{"compound": "In0.6875Ga0.3125As/In0.75Ga0.25As0.875P0.125 on InP(001)", "method": "HSE06 + spin-orbit coupling", "electron barrier from the first layer into the second [eV]": 0.037, "hole barrier from the first layer into the second [eV]": 0.050, "calculated first layer's gap [eV]": 0.477, "calculated second layer's gap [eV]": 0.565}
{"compound": "SrZrO3/PbHfO3 heterojunction grown on SrSnO3(001)", "method": "a dielectric-dependent hybrid + spin-orbit coupling", "remark": "this method failed a lab check: barrier for electrons", "electron barrier from the first layer into the second [eV]": -1.128}
{"compound": "LaAl0.5Y0.5O3/La0.5Bi0.5Ga0.75In0.25O3 heterojunction grown on KTaO3(001)", "method": "a dielectric-dependent hybrid + spin-orbit coupling", "remark": "this method failed a lab check: barrier for electrons", "electron barrier from the first layer into the second [eV]": -2.197}
{"compound": "AlAs/AlP0.75Sb0.25 on GaAs(110)", "method": "HSE06 + spin-orbit coupling", "electron barrier from the first layer into the second [eV]": -0.212, "hole barrier from the first layer into the second [eV]": -0.217, "calculated first layer's gap [eV]": 1.969, "calculated second layer's gap [eV]": 1.540}
{"compound": "KTa0.75Nb0.25O3/Ba0.5Pb0.5SnO3 heterojunction grown on PrScO3(001)", "method": "a dielectric-dependent hybrid + spin-orbit coupling", "remark": "this method failed a lab check: barrier for electrons", "electron barrier from the first layer into the second [eV]": -0.173}
{"compound": "SrTiO3/LaAl0.25Sc0.75O3 heterojunction grown on K0.5Ag0.5NbO3(001)", "method": "a dielectric-dependent hybrid + spin-orbit coupling", "remark": "this method failed a lab check: barrier for electrons", "electron barrier from the first layer into the second [eV]": 2.669}
{"compound": "Si0.8125Ge0.1875/Si heterojunction grown on Si(110)", "method": "HSE06 + spin-orbit coupling", "electron barrier from the first layer into the second [eV]": -0.0391, "hole barrier from the first layer into the second [eV]": 0.207, "calculated first layer's gap [eV]": 0.955, "calculated second layer's gap [eV]": 1.12}
{"compound": "In0.5Ga0.5As0.9375P0.0625/In0.625Al0.375As0.25P0.75 heterojunction grown on InP(001)", "method": "HSE06 + spin-orbit coupling", "electron barrier from the first layer into the second [eV]": 0.632, "hole barrier from the first layer into the second [eV]": 0.402, "calculated first layer's gap [eV]": 0.698, "calculated second layer's gap [eV]": 1.73}